| compound | symmetry | theory | result |
|---|---|---|---|
| monoclinic K₂Zn₃RhF₁₂ | C2/m | r²SCAN | Fermi-level density of states 0.22 per eV per atom |
| La2Pt4Ge3Si | P-4m2 | r²SCAN | shortest Pt–Ge distance 2.48 Å; shortest Pt–Si distance 2.48 Å; shortest La–Ge distance 3.27 Å |